## KNaCuAs in Ama2
r2SCAN+D3(BJ) results
cell volume V (Z = 4): 379.1 Å³